r2SCAN with HSE06 band edges gives interstitial Se in chalcopyrite CuInSe2 [I-42d] (in the growth that favours it most) a formation energy with Fermi level in mid gap of 1.88 eV.